Simulation summary

We ran HISS+SOC on Cd$_{2}$Hg$_{2}$SSe$_{3}$ (#156) and found that its theoretical band gap is 0.83 eV.